Computed values

InTiSbO6 in P-31c
functional: r²SCAN
shortest Ti–O distance: 1.96 Å
shortest Sb–O distance: 1.98 Å
shortest In–O distance: 2.20 Å

cubic perovskite LaInO3
functional: r²SCAN
calculated VBM–CBM gap: 2.4 eV

MgCd3O4 in P-43m, F on O's site
functional: r²SCAN with HSE06 band edges
(+/0) thermodynamic transition level above the valence band edge: 1.80 eV
(+/0) thermodynamic transition level below the conduction band edge: 0.03 eV

Sr3YFeO6 in R-3c, rhombohedral, at 300 K
functional: r²SCAN+U
lattice thermal conductivity (k_L): 5.3 W m-1 K-1
κ_L (isotopically pure): 5.4 W m-1 K-1
lattice thermal conductivity including grain-boundary scattering (100 nm grains): 4.0 W m-1 K-1
thermal diffusivity α (lattice only): 2.2 mm²/s
constant-volume volumetric heat capacity ρc_v: 2.45 MJ/(m³ K)
C_v-weighted anharmonic phonon linewidth as % of frequency: 2.6

Ti4CuN2 in Cmcm
functional: r²SCAN
shear elastic modulus: 122 GPa
elastic modulus: 305 GPa
Poisson's ratio σ: 0.25
ρ: 5.60 g/cm3
incompressibility K: 205 GPa
universal anisotropy factor A_U: 0.14

ScGeSbO6 in P4_2nm, tetragonal
functional: r²SCAN shifted to the HSE06 gap
n_o(589 nm): 1.96
index of refraction along c at a wavelength of 589 nm: 2.06

Cu3P4S3I3 in Pnma, orthorhombic
functional: r²SCAN+rVV10
electron effective mass m_e* along the a direction: 1.5 m_e
m_e*[010]: 2.3 m_e
c-axis electron effective mass: 9.4 m_e

FeIr2 in C2/m, monoclinic
functional: r²SCAN
enthalpy of formation: -0.1 eV atom⁻¹

SmCuGa3 in I4mm, tetragonal
functional: r²SCAN
shear elastic modulus: 48.0 GPa
elastic modulus: 123 GPa
Poisson's ratio σ: 0.28
ρ: 7.81 g/cm3
incompressibility K: 93.2 GPa
universal anisotropy factor A_U: 0.52

ordered Hf1.5Zr1.5Ru2Ir in P4/mmm, tetragonal, 1 + 1 superlattice
functional: GGA-PBEsol
single-crystal elastic constant C33: 332.3 GPa
single-crystal elastic constant C44: 71.55 GPa
Poisson's ratio ν_H in the Hill approximation: 0.340
longitudinal sound speed in the polycrystalline material: 4.841 km/s
transverse sound velocity v_t of the polycrystalline aggregate: 2.384 km/s
Debye temperature from elastic constants: 310.6 K

I-42d CuAlTe2(110) on I-42d CdSnP2(110), fit 3
functional: r²SCAN+rVV10 with HSE06 band edges
remark: this method missed its lab check
valence-band offset (CuAlTe2 minus CdSnP2): 0.21 eV
conduction-band offset (CuAlTe2 minus CdSnP2): 1.12 eV

Nb4Fe3Si5 in Amm2, orthorhombic
functional: r²SCAN
number of electrons in occupied 4d states per Nb atom: 4.4
band center ε_4d − E_F of occupied Nb states: -2.61 eV
number of electrons in occupied 3d states per Fe atom: 6.9
band center ε_3d − E_F of occupied Fe states: -2.54 eV
number of electrons in occupied 3p states per Si atom: 2.9
band center ε_3p − E_F of occupied Si states: -4.94 eV

Mg2CoTa2O8 in C2/c, at 300 K
functional: r²SCAN+U
lattice thermal conductivity (k_L): 5.0 W m-1 K-1
κ_L (isotopically pure): 5.0 W m-1 K-1
lattice thermal conductivity including grain-boundary scattering (100 nm grains): 3.5 W m-1 K-1
thermal diffusivity α (lattice only): 1.8 mm²/s
constant-volume volumetric heat capacity ρc_v: 2.79 MJ/(m³ K)
C_v-weighted anharmonic phonon linewidth as % of frequency: 1.7

orthorhombic M-type LaFe12O19
functional: HSE
calculated smallest valence-to-conduction band separation at the same k-point: 0.67 eV

single-layer BiOCl/Zn(10-10)
functional: r²SCAN+rVV10 with HSE06 band edges
remark: this method failed a lab check: a barrier's change between two contacts, against spectra
hole injection barrier: 3.751 eV

Ag5F4I in I4/m, +0.75% biaxial strain in the (001) plane
functional: GGA-PBEsol
remark: doubtful: the gap is so narrow that the bands may be crossed or inverted
calculated VBM–CBM gap: 0.1 eV

KAcHfO4 in I4mm, tetragonal
functional: r²SCAN
valence-band hole effective mass within the ab plane: 4.3 m_e
hole mass parallel to the c-axis: 2.0 m_e

BaMnO2 in Pna21
functional: r²SCAN
enthalpy of formation: -2.3 eV atom⁻¹

ZrTi3Mn2 in P4/mmm
functional: PET-OMat-S (machine-learned potential)
V/N: 16 Å^3/atom

Ti5PtZn4 in P4/mmm, tetragonal
functional: r²SCAN
V/N: 15 Å^3/atom

ScHfIrGa in P4mm
functional: r²SCAN
worst-axis ρ_0λ: 16.1 ×10⁻¹⁶ Ω m²

ordered GeS0.5Te0.5Se in Cm, monoclinic
functional: r²SCAN+rVV10
enthalpy of formation: -0.2 eV atom⁻¹

Ta2HfC2Si in I4mm, tetragonal
functional: r²SCAN
lowest Γ-point phonon frequency excluding acoustic modes (imaginary reported as negative): 85.74 cm⁻¹

RbGdCuS3 in Cmcm, orthorhombic
functional: r²SCAN+rVV10
magnitude of C_Q(Gd): 217 MHz
highest-frequency Gd NQR line: 109 MHz
main component V_zz of the EFG tensor at Cu: -5.23 ×10²¹ V/m²
EFG asymmetry (Cu): 0.21
magnitude of C_Q(Cu): 27.8 MHz
highest-frequency Cu NQR line: 14.0 MHz